Simulation summary

Crystal	Space group	Case	Method	Remark	Result
GaN	-	complex of Fe substituting for Ga and S substituting for N	HSE06	shallow levels aren't counted	highest stable charge 1 e; lowest stable charge 0 e
CdTe	-	complex of As substituting for Te and a missing Te atom	HSE06	shallow levels aren't counted	highest stable charge 1 e
molybdenite (MoS$_{2}$)	P6$_{3}$/mmc	complex of N substituting for S and O substituting for S	HSE06	N_S–O_S(0) has its parts in two layers; shallow levels aren't counted	highest stable charge 0 e
beta-Ga$_{2}$O$_{3}$	C2/m	complex of C substituting for O and Ti substituting for Ga	HSE06	C_O–Ti_Ga(+6) has rearranged away from the named sites; C_O–Ti_Ga(+6) may not be converged; the host may rearrange around C_O–Ti_Ga(+6); shallow levels aren't counted	highest stable charge 6 e